Calculated properties

With evGW0 from r²SCAN, we obtain for AgMg2InTe4 (space group I-42m) a smallest direct gap from eigenvalue self-consistent GW0 of 2.54 eV.